Formula	Space group	Theory	Width of hyperbolic range [eV]	Mean interband ε2 from 800 to 2500 nm
Sn2GaZn	R3m	DFT (r2SCAN)	0.00	83
Mg2Y3C	Cmmm	DFT (r2SCAN)	0.00	28
PdMgEr	P-62m	DFT (r2SCAN)	0.00	45
Al2Zn10Y	Fmmm	DFT (r2SCAN)	0.00	50
ZnAu2AgSc4	R-3m	DFT (r2SCAN)	0.00	19
Ga4Mg4Sr	P4_2/nmc	DFT (r2SCAN)	0.00	43
Sn4AuPd3Y2	P-4m2	DFT (r2SCAN)	0.00	24
In3IrNi2Mg3	P-62m	DFT (r2SCAN)	0.00	39